{"compound": "HfMo3S8", "space_group": "No. 187", "method": "rev-vdW-DF2", "volume of the unit cell (Z = 1) [Å³]": 226.0}
{"compound": "PdCd2O4", "space_group": "No. 55", "method": "DFT (r2SCAN)", "cell volume (Z = 2) [Å³]": 169.0}
{"compound": "NbAg3S4", "space_group": "No. 215", "method": "DFT (LDA)", "unit cell volume (Z = 1) [Å³]": 198.5, "volume per atom [Å³]": 24.81}
{"compound": "Ni2PdGa3", "space_group": "Cmmm", "method": "DFT (r2SCAN)", "volume of the unit cell (Z = 2) [Å³]": 180.4}
{"compound": "tungsten mononitride", "space_group": "No. 194", "method": "vdW-DF-cx", "volume of the conventional unit cell [Å³]": 40.30, "number of formula units Z": 2}
{"compound": "BiSn3Pd4Ba2", "space_group": "No. 115", "method": "DFT (r2SCAN)", "cell volume V [Å³]": 250.7, "number of formula units Z": 1}
{"compound": "Co5Lu", "space_group": "No. 191", "method": "DFT (r2SCAN)", "conventional cell volume [Å³]": 80.58, "number of formula units Z": 1, "volume per atom [Å³]": 13.43}
{"compound": "NbCu2CsSe4", "space_group": "No. 40", "method": "DFT-PBE", "unit cell volume [Å³]": 939.5, "number of formula units Z": 4}